Computed values

Crystal  Symmetry  Functional  Result
tetragonal VRh<sub>8</sub>  I4/mmm, no. 139  r2SCAN+SOC  cell volume (Z = 2) 244.9 Å³
monoclinic WNi  P2<sub>1</sub>/m, no. 11  DFT-r2SCAN  conventional cell volume (Z = 2) 52.20 Å³
rhombohedral ScCa<sub>2</sub>BiO<sub>6</sub>  R3, no. 146  DFT-r2SCAN  unit cell volume (hexagonal axes) 396.7 Å³; number of atoms in the cell 30
Rb2ZrClI3Br2  Cm  PET-OMat-S (machine-learned potential)  unit cell volume (Z = 2) 758.0 Å³
trigonal SrIrTeO<sub>6</sub>  P-31c, no. 163  DFT-r2SCAN  unit cell volume (Z = 2) 256.9 Å³
tetragonal Al<sub>3</sub>AsSb<sub>2</sub>  I-4m2, no. 119  DFT-PBE  volume of the conventional unit cell 334.9 Å³; number of formula units Z 2; volume per atom 27.91 Å³
phenakite-type Li<sub>2</sub>BeF<sub>4</sub>  -  rev-vdW-DF2  unit cell volume (hexagonal axes) 1391 Å³; number of formula units Z 18
rhombohedral K<sub>3</sub>Tl<sub>3</sub>PtO<sub>8</sub>  R-3m, no. 166  DFT-r2SCAN  volume of the conventional unit cell (hexagonal axes, 45 atoms) 727.2 Å³